Calculations on Pt3SeS5 (R3) with PBE+D3(BJ) yield a volume of the conventional unit cell (hexagonal axes, 27 atoms) of 476.8 Å³ and a volume per atom of 17.66 Å³.
With r2SCAN+rVV10, we obtain for sodium strontium oxide (Na$_2$Sr$_3$O$_4$) (R$\bar{3}$m, No. 166) a volume of the conventional unit cell (hexagonal axes) of 426.3 Å³, a number of atoms in the cell of 27 and a volume per atom of 15.79 Å³.
With PET-OMat-S (machine-learned potential), we obtain for MgZnS2 (Cm) a volume of the conventional unit cell of 693.0 Å³, a number of atoms in the cell of 32 and a volume per atom of 21.66 Å³.
With PET-MAD-S 1.6 (machine-learned potential), we obtain for ScZr$_3$In$_3$ intermetallic (P6$_3$/m, No. 176) a volume of the conventional unit cell (Z = 2) of 319.3 Å³ and a volume per atom of 22.81 Å³.
With DFT (PBE), we obtain for Au (Fm$\bar{3}$m, No. 225) a volume of the conventional unit cell (4 atoms) of 71.66 Å³.
Calculations on hafnium titanium selenide (HfTiSe$_3$) (P2$_1$/m, No. 11) with r2SCAN+rVV10 yield a volume of the conventional unit cell of 446.6 Å³ and a number of atoms in the cell of 20.
With DFT (PBEsol), we obtain for CuAlSSe (Cc, No. 9) a volume of the conventional unit cell of 315.5 Å³ and a number of formula units Z of 4.
Calculations on strontium zirconium oxide (SrZrO$_3$) (R$\bar{3}$c, No. 167) with hybrid DFT (HSE06) yield a volume of the conventional unit cell (hexagonal axes, 30 atoms) of 416.8 Å³.
Calculations on cobalt aluminum antimonide (Co$_2$AlSb) (P4/mmm, No. 123) with DFT (r2SCAN) yield a volume of the conventional unit cell of 135.6 Å³ and a number of formula units Z of 2.
Calculations on hafnium zirconium niobium nitride (Hf$_2$ZrNbN$_4$) (P2/m, No. 10) with DFT (r2SCAN) yield a volume of the conventional unit cell (8 atoms) of 92.24 Å³.
With SevenNet-0 (machine-learned potential), we obtain for K3RbBeAs2 (R3m) a volume of the conventional unit cell (hexagonal axes) of 767.1 Å³, a number of formula units Z of 3 and a volume per atom of 36.53 Å³.
Calculations on scheelite ZrGeO$_4$ with rigid-ion Morse (force field) yield a volume of the conventional unit cell of 252.9 Å³, a number of atoms in the cell of 24 and a volume per atom of 10.54 Å³.
Calculations on HfOS (P2$_1$3, No. 198) with DFT (LDA) yield a volume of the conventional unit cell of 176.0 Å³, a number of formula units Z of 4 and a volume per atom of 14.67 Å³.
With PBE+rVV10L, we obtain for NbAg intermetallic (Cmmm, No. 65) a volume of the conventional unit cell of 69.93 Å³ and a number of atoms in the cell of 4.
Calculations on AgAl$_3$P$_2$Se$_2$ (P$\bar{4}$m2, No. 115) with DFT (LDA) yield a volume of the conventional unit cell of 174.2 Å³ and a number of formula units Z of 1.
With PET-OMat-S (machine-learned potential), we obtain for Nb5Pd2 (I4/mmm) a volume of the conventional unit cell (14 atoms) of 244.8 Å³.
Calculations on CaMg$_2$Cu$_2$ intermetallic (C2/m, No. 12) with DFT (PBEsol) yield a volume of the conventional unit cell (Z = 2) of 208.4 Å³.
Calculations on LaGa$_2$ intermetallic (I4$_1$/amd, No. 141) with hybrid DFT (HSE06) yield a volume of the conventional unit cell of 286.6 Å³ and a number of atoms in the cell of 12.
Calculations on Hg3PbTe4 (Pm-3m) with DFT (r2SCAN) yield a volume of the conventional unit cell of 240.0 Å³ and a number of atoms in the cell of 8.
With OFR2, we obtain for Pb$_4$S$_3$Te (Amm2, No. 38) a volume of the conventional unit cell of 446.3 Å³ and a number of formula units Z of 2.
Calculations on CuSn5O6 (P4mm) with rev-vdW-DF2 yield a volume of the conventional unit cell (Z = 1) of 205.5 Å³ and a volume per atom of 17.13 Å³.
Calculations on zinc blende SiGe with rSCAN yield a volume of the conventional unit cell (8 atoms) of 171.4 Å³.
With DFT (r2SCAN), we obtain for NbN (R-3m) a volume of the conventional unit cell (hexagonal axes, 18 atoms) of 192.6 Å³.
With PET-OMAD-S+D3(BJ) (machine-learned potential), we obtain for beryllium zinc telluride (BeZn$_2$Te$_3$) (Imm2, No. 44) a volume of the conventional unit cell (Z = 2) of 299.3 Å³.